Formula; Space group; System; Method; Result
CLa₂NNi₄Sb₂; C2/m; -; HSE03; density of states N(E) averaged over approximately E_F ± 0.2 eV 0.443 states/eV per atom
Au₄PdZn; C2/m; -; r²SCAN; "4d-projected electron count per Pd site in the occupied bands 9.5; E_F-referenced center of mass of the occupied Pd 4d partial DOS -2.43 eV; 5d-projected electron count per Au site in the occupied bands 9.8; E_F-referenced center of mass of the occupied Au 5d partial DOS -4.51 eV; 3d-projected electron count per Zn site in the occupied bands 10; E_F-referenced center of mass of the occupied Zn 3d partial DOS -7.66 eV"
Pd4AgAuSn2; P4/mmm; 1 + 1 superlattice; HSE06; density of states N(E) averaged over approximately E_F ± 0.4 eV 0.305 states/eV per atom
Bi₂Cl₇Fr; Cmmm; -; r²SCAN+rVV10; atomic volume 32.4 A^3/atom
Co₃InSn₂; P6/mmm; -; r²SCAN; atomic volume 17.2 A^3/atom
AsNiP₂Si; Cm; -; r²SCAN; "3d-projected electron count per Ni site in the occupied bands 8.8; E_F-referenced center of mass of the occupied Ni 3d partial DOS -3.18 eV; 3p-projected electron count per Si site in the occupied bands 2.6; 4s-projected electron count per As site in the occupied bands 1.7; E_F-referenced center of mass of the occupied As 4s partial DOS -11.55 eV; 4p-projected electron count per As site in the occupied bands 3.3"
Ba₃Br₂Fe₂O₅; I2₁3; -; r²SCAN+U; "minimum iron–oxygen bond distance d_min 1.84 Å; minimum barium–oxygen bond distance d_min 2.65 Å; minimum oxygen–bromine bond distance d_min 3.16 Å"
Pb7SnS8; Fm-3m; -; GW (G0W0 from r²SCAN); calculated band gap E_g 0.19 eV